* rhombohedral Rb6IrF12 (R-3): DFT-r2SCAN cell volume V (hexagonal axes) 1395 Å³, number of atoms in the cell 57
* Rb2CoAuO4 (Amm2): r²SCAN+U unit-cell volume 330.9 Å³, number of formula units Z 2
* tetragonal ZnSnO2 (P4mm): DFT (LDA) conventional cell volume 63.93 Å³, number of formula units Z 1
* tetragonal YCu4Al8 (I4/mmm): PET-OMAD-S (machine-learned potential) unit cell volume 387.3 Å³, number of atoms in the cell 26
* monoclinic Ag2MgF8 (P21/c): DFT-r2SCAN volume of the conventional unit cell 292.4 Å³, number of atoms in the cell 22
* K2CaI4 (I4/mmm): DFT-HSE06 unit cell volume 675.6 Å³, number of formula units Z 2
* CoAuCu2Sn4 (P2/m): MACE-MPA-0 (machine-learned potential) volume of the unit cell 158.8 Å³, number of formula units Z 1, volume per atom 19.85 Å³
* tetragonal perovskite BaTiO3: DFT-PBEsol volume of the unit cell (5 atoms) 63.27 Å³, volume per atom 12.65 Å³
* orthorhombic In2Ga2As3Sb (Amm2): PET-MAD-S 1.6 (machine-learned potential) unit cell volume 433.3 Å³, number of atoms in the cell 16, volume per atom 27.08 Å³
* cubic MnNi6Ge (Fm-3m): DFT-r2SCAN cell volume (Z = 4) 355.8 Å³
* trigonal NbMo3S2Se6 (P3m1): r²SCAN+D3(BJ) volume of the conventional unit cell (Z = 1) 241.8 Å³
* tetragonal TiV2MoO10 (P4): r²SCAN+U unit cell volume 178.9 Å³, number of formula units Z 1